[GGA-PBEsol] TiNi (P4/mmm, #123): cell volume V (Z = 1) = 26.19 Å³
[r²SCAN] CuPd7S8 (P2/m, #10): cell volume V (Z = 1) = 276.2 Å³, volume per atom = 17.26 Å³
[r²SCAN] Pd2Si (P-62m): cell volume V (Z = 3) = 127.8 Å³
[rev-vdW-DF2] InAl2BN4 (P3m1, #156): cell volume V = 111.4 Å³, number of formula units Z = 1
[SevenNet-l3i5 (machine-learned potential)] Mg2CdCaSe4 (Cm, #8): cell volume V (16 atoms) = 475.9 Å³
[r²SCAN] Y6ScGaN8 (P2/m, #10): cell volume V = 218.3 Å³, number of formula units Z = 1, volume per atom = 13.65 Å³
[HISS] Zr2Fe2Cu (C2/c): cell volume V = 309.5 Å³, number of atoms in the cell = 20
[GGA-PBEsol] Pb4TeS2Se (Pmmm): cell volume V = 227.8 Å³, number of formula units Z = 1, volume per atom = 28.48 Å³